First-principles data

RhNi3Ti3 (P63/m, no. 176)
functional: r2SCAN
color coordinate L*: 80
CIELAB a*: -1
CIELAB yellow-blue coordinate b*: -1
C* value in CIELAB color space: 2

IrFe2Cr (I-4m2, no. 119)
functional: r2SCAN
color coordinate L*: 82
CIELAB a*: -1
CIELAB yellow-blue coordinate b*: 0.00
C* value in CIELAB color space: 1

WNb2Ta2Ti4 (P-1, no. 2)
functional: r2SCAN
color coordinate L*: 75
CIELAB a*: 5
CIELAB yellow-blue coordinate b*: 0.00
C* value in CIELAB color space: 5

antiperovskite InDy3N
functional: r2SCAN
color coordinate L*: 80
CIELAB a*: -1
CIELAB yellow-blue coordinate b*: 6
C* value in CIELAB color space: 6

AgPt2Rh (R-3m, no. 166)
functional: r2SCAN
color coordinate L*: 88
CIELAB a*: -1
CIELAB yellow-blue coordinate b*: 5
C* value in CIELAB color space: 5

Al4PtScGe2 (R-3m, no. 166)
functional: r2SCAN
color coordinate L*: 79
CIELAB a*: -3
CIELAB yellow-blue coordinate b*: 3
C* value in CIELAB color space: 4

CaPdPtIn (F-43m)
functional: r2SCAN
color coordinate L*: 83
CIELAB a*: 4
CIELAB yellow-blue coordinate b*: 17
C* value in CIELAB color space: 17

Rh3Nb2Mg (P4/mmm, no. 123)
functional: r2SCAN
color coordinate L*: 82
CIELAB a*: 0.00
CIELAB yellow-blue coordinate b*: 6
C* value in CIELAB color space: 6